First-principles data

HSE06 predicts that Sr2Co(OH)6 [P21/c, no. 14] has a calculated band gap of 4.7 eV. HSE06 predicts that Hf2TiGeO8 [I-4, no. 82] has a calculated band gap of 5.0 eV. TASK predicts that MgCdZn2S4 [I-42m] (+2.25% biaxial strain in the (001) plane) has a calculated band gap of 3.6 eV. HSE06 predicts that Rh2In2Sn [P-3m1] has a calculated band gap of 0.0 eV. HSE06 predicts that KSrNbSe4 [P21/m, no. 11] has a calculated band gap of 2.4 eV. HSE12 predicts that MgMnSe2 [P-4m2, no. 115] has a calculated band gap of 2.9 eV. HSE06 predicts that Dy3NiGaSe7 [P63, no. 173] (remark: 4f levels left out) has a calculated band gap of 2.2 eV. HSE06 predicts that CsAcMnS4 [P21/m] has a calculated band gap of 1.3 eV. r2SCAN predicts that CuInW2O8 [C2/c, no. 15] has a calculated band gap of 0.8 eV. HSE06 predicts that K2Ac2IrO7 [R-3c, no. 167] has a calculated band gap of 1.9 eV. HSE06 predicts that Cs3Na3CdBr8 [R-3m, no. 166] has a calculated band gap of 4.5 eV. HSE06 gives Rb2WSCl5 [I4mm, no. 107] a calculated band gap of 2.1 eV.